Simulation summary

trigonal Sr2CaTe3 (No. 164); r²SCAN; 298.15 K entropy 264.42 J/(mol K)
orthorhombic Fr3MoS4 (No. 59); r2SCAN+rVV10; E above hull 0.0 meV atom⁻¹; total density of states (TDOS) at E_F 0.40 per eV per atom; bare electronic specific heat coefficient γ 7.52 mJ/(mol K²); ρ 5.16 g/cc; formation energy per atom including spin-orbit coupling -1.173 eV per atom
BaLaMg6 (Amm2); r²SCAN; E above hull 116 meV atom⁻¹; crystal binding energy relative to isolated atoms 2.03 eV per atom; total density of states (TDOS) at E_F 1.07 per eV per atom; bare electronic specific heat coefficient γ 20.16 mJ/(mol K²); ρ 2.91 g/cc
cubic CrNiRuAl (No. 216); r²SCAN; E above hull 51 meV atom⁻¹; crystal binding energy relative to isolated atoms 4.85 eV per atom; total density of states (TDOS) at E_F 0.46 per eV per atom; bare electronic specific heat coefficient γ 4.28 mJ/(mol K²); ρ 7.87 g/cc
tetragonal LiGdHg2Cd12S16 (No. 121), temperature: 300; self-consistent phonons (a learned potential corrected by r2SCAN+rVV10, on DFT's structure as the potential relaxed it when warm); vibrational entropy at 300 K by SCPH in a potential corrected to r2SCAN 1174 J/(mol K); onset temperature of phonon stability (SCPH, ML potential corrected to r²SCAN) 0.0 K; anharmonicity score at room temperature for classical nuclei from SCPH with an r²SCAN-corrected ML potential 0.27
orthorhombic LaYGa2 (No. 38); r²SCAN; E above hull 20 meV atom⁻¹; crystal binding energy relative to isolated atoms 4.14 eV per atom; total density of states (TDOS) at E_F 0.60 per eV per atom; bare electronic specific heat coefficient γ 5.64 mJ/(mol K²); ρ 5.82 g/cc
hexagonal PtNi7 (No. 187), in the CoNi7 lattice; PBEsol+DMFT; Sommerfeld parameter γ 107.28 mJ/(mol K²)
MgCoNi2B (P4/mmm); PBEsol+DMFT; Sommerfeld parameter γ 3.235 mJ/(mol K²)
orthorhombic KAsO3 (potassium metaarsenate) (No. 19); r²SCAN; heat capacity at 50 K and constant volume 30.0 J/(mol K); heat capacity at 100 K and constant volume 55.0 J/(mol K); heat capacity at 200 K and constant volume 81.5 J/(mol K); heat capacity at 298 K and constant volume 95.5 J/(mol K); heat capacity at 600 K and constant volume 114.0 J/(mol K); heat capacity at 1000 K and constant volume 120.5 J/(mol K) [experiment: KAsO3 (phase not stated): heat capacity = 25.3 cal/(mol K) (290 to 372 K)]
monoclinic Cu3GeSe2S2 (No. 5); r²SCAN; E above hull 4 meV atom⁻¹; crystal binding energy relative to isolated atoms 3.68 eV per atom; total density of states (TDOS) at E_F 0.56 per eV per atom; bare electronic specific heat coefficient γ 10.64 mJ/(mol K²); ρ 5.18 g/cc
KVO3 (Pbcm); r2SCAN+U, harmonic, at constant volume; harmonic isochoric heat capacity at 298 K from r2SCAN with a Hubbard U correction 95.5 J/(mol K)
trigonal Li3CmBi2 (No. 164); r²SCAN; E above hull 0.0 meV atom⁻¹; crystal binding energy relative to isolated atoms 2.95 eV per atom; total density of states (TDOS) at E_F 0.03 per eV per atom; bare electronic specific heat coefficient γ 0.10 ×10⁻⁴ k_B/K per atom; ρ 8.13 g/cc; net magnetic moment 7 μB per formula unit